DFT-HSE06 gives tetragonal BaRu2SiP (I4mm) (-1% strain applied along the [001] axis) a calculated VBM–CBM gap of 0.00 eV. r²SCAN+rVV10 predicts that C7H14Br2O3 (Pmn21) has a calculated VBM–CBM gap of 4.40 eV. DFT-PBEsol predicts that monoclinic ordered In0.25Al0.75As0.5P0.5 (Pm) (cell parameters taken from GaAl3As2P2) has a calculated VBM–CBM gap of 1.28 eV. DFT-HSE06 gives wurtzite boron arsenide (P6_3mc) a calculated VBM–CBM gap of 1.78 eV. Experimentally, BAs (cubic, F-43m) has a band gap of 1.81 eV. DFT-HSE06 gives monoclinic K3LaTb2Se6 (C2/m) (remark: 4f levels left out) a calculated VBM–CBM gap of 2.80 eV. DFT-HSE06 gives Sc2GaC (P63/mmc) a calculated VBM–CBM gap of 0.00 eV. GW (G0W0 from r²SCAN) gives tetragonal ZnInGaS4 (I-4) a calculated VBM–CBM gap of 3.47 eV. DFT-r2SCAN gives orthorhombic Zr3Fe4Ge2Si2 (Immm) a calculated VBM–CBM gap of 0.00 eV. DFT-HSE06 gives a random alloy of (Nb0.75Bi0.25)2O5 (C2/c) a calculated VBM–CBM gap of 2.40 eV. DD-r²SCANH with spin-orbit coupling predicts that beta-copper(I) iodide (P-3m1) has a calculated VBM–CBM gap of 3.24 eV. In the lab, CuI (F-43m) shows a band gap of 2.95 eV (298 K). DFT-HSE06 gives orthorhombic MnPd4Cu3Ni (Fmm2) (at a pressure of 4 GPa) a calculated VBM–CBM gap of 0.00 eV. PBEsol+D3 gives orthorhombic MgCd2S3 (Immm) (under +4.5% shear between [010] and [001]) a calculated VBM–CBM gap of 0.54 eV. DFT-r2SCAN gives triclinic YbMnSiO5 (P-1) a calculated VBM–CBM gap of 0.00 eV. DFT-HSE06 predicts that triclinic HgC3NH4Br2 (P-1) has a calculated VBM–CBM gap of 3.70 eV. DFT-HSE06 gives cubic Ra2CrNpO6 (Fm-3m) a calculated VBM–CBM gap of 3.03 eV. DFT-PBEsol predicts that tetragonal ScNb4Cu (P4/mmm) has a calculated VBM–CBM gap of 0.00 eV. DFT-HSE06 predicts that monoclinic Ba3Sr2ZnO6 (C2) has a calculated VBM–CBM gap of 4.15 eV. HISS gives tetragonal Zr2Al (I4/mcm) a calculated VBM–CBM gap of 0.00 eV. Measurements on Zr2Al (phase not stated) find a band gap of 0 eV (metallic, no gap). OFR2 gives cubic FeRhCoSi (F-43m) a calculated VBM–CBM gap of 0.00 eV. DFT-HSE06 predicts that monoclinic barium hexafluorozirconate (P2_1/c) has a calculated VBM–CBM gap of 8.79 eV. DFT-HSE06 gives vlasovite (Na2ZrSi4O11) (C2/c) a calculated VBM–CBM gap of 6.42 eV. DFT-HSE06 predicts that monoclinic Cs3NpO2Cl4 (C2/c) has a calculated VBM–CBM gap of 4.07 eV. DFT-HSE06 predicts that orthorhombic C8H12N2S2Zn2 (Cmc2_1) has a calculated VBM–CBM gap of 4.30 eV. HSE06 with spin-orbit coupling gives Li2WO3(TeO3) (P21/c) (on the r2SCAN structure) a calculated VBM–CBM gap of 4.80 eV. DFT-r2SCAN predicts that tetragonal MnNi15Zn4 (P4/mmm) has a calculated VBM–CBM gap of 0.00 eV. DFT-HSE06 gives monoclinic Tl2CaUSe4 (P2/m) a calculated VBM–CBM gap of 1.45 eV. DFT-r2SCAN predicts that monoclinic IrIn (C2/m) has a calculated VBM–CBM gap of 0.00 eV. DFT-PBEsol predicts that the (001) facet of orthorhombic Mg8PdAu2 (Immm) (12.5-Å-thick slab) has a calculated VBM–CBM gap of 0.00 eV. DFT-HSE06 gives orthorhombic Ti3NiPd2Ge3 (Amm2) (+3% strain applied along the [100] axis) a calculated VBM–CBM gap of 0.00 eV. DFT-HSE06 gives monoclinic Ce2NI3 (C2/m) a calculated VBM–CBM gap of 1.57 eV. optB86b-vdW gives rhombohedral ordered Sc0.5Ga0.5N (R-3m) (+2.4% strain along [11-20], no Poisson relaxation) a calculated VBM–CBM gap of 1.41 eV. DFT-PBEsol gives rhombohedral Hf3Te2Se (R32) a calculated VBM–CBM gap of 0.00 eV.